First-principles data

Mg14CoFeO16 (P4/mmm, #123)
functional: r2SCAN+U
volume of the conventional unit cell (Z = 1): 300.2 Å³